According to r2SCAN meta-GGA, MgMn₂NiAs₂ (space group P4̄m2, No. 115) has a unit cell volume of 102.7 Å³ and a number of atoms in the cell of 6.
According to DFT-LDA, SnPb₄SeTe₄ (space group R3m, No. 160) has a unit cell volume (hexagonal axes, Z = 3) of 920.9 Å³ and a volume per atom of 30.70 Å³.
According to rev-vdW-DF2, WMoTe4 (space group P-6m2) has a unit cell volume of 152.5 Å³, a number of formula units Z of 1 and a volume per atom of 25.41 Å³.
At the r2SCAN meta-GGA level, SrLaMg₄Pt₂ (space group Amm2, No. 38) shows a unit cell volume (16 atoms) of 383.4 Å³.
At the HISS level, Cs₂PuBr₆ (space group P3̄m1, No. 164) shows a cell volume of 347.7 Å³ and a number of atoms in the cell of 9.
At the PET-OMAD-S (machine-learned potential) level, Sc₃Ta₃AlGaN₂ (space group Amm2, No. 38) shows a unit cell volume of 304.6 Å³ and a number of atoms in the cell of 20.
At the SevenNet-l3i5 (machine-learned potential) level, VTaWC₃ (space group P3m1, No. 156) shows a cell volume V (Z = 1) of 61.53 Å³ and a volume per atom of 10.26 Å³.
According to r2SCAN+U, Sr2CrNbO6 (space group Fm-3m) has a cell volume V of 490.8 Å³, a number of formula units Z of 4 and a volume per atom of 12.27 Å³.
At the SevenNet-0 (machine-learned potential) level, MgZnSe2 (space group R3m) shows a unit-cell volume (hexagonal axes, 12 atoms) of 303.3 Å³ and a volume per atom of 25.28 Å³.
At the r2SCAN meta-GGA level, rammelsbergite (NiAs2) (space group Pnnm) shows a unit cell volume (Z = 2) of 97.56 Å³ and a volume per atom of 16.26 Å³.
At the optB88-vdW level, Sn2SSe3 (space group P3m1) shows a unit-cell volume (6 atoms) of 154.4 Å³.
According to DFT (PBE), GeV₂C₂Sn (space group P3m1, No. 156) has a conventional cell volume (6 atoms) of 94.64 Å³.
According to r2SCAN meta-GGA, AcAg₂Zn₃ (space group P6/mmm, No. 191) has a unit-cell volume of 121.0 Å³, a number of atoms in the cell of 6 and a volume per atom of 20.17 Å³.
At the DFT (PBE) level, SnTiSi₂O₈ (space group I4̄m2, No. 119) shows a unit cell volume (Z = 2) of 254.0 Å³ and a volume per atom of 10.58 Å³.
According to DFT (PBEsol), barium monogermanide (space group Cmcm, No. 63) has a unit cell volume (8 atoms) of 255.4 Å³ and a volume per atom of 31.93 Å³.
At the DFT (PBEsol) level, zinc-blende ZnS (space group F4̄3m, No. 216) shows a unit cell volume (Z = 4) of 153.6 Å³.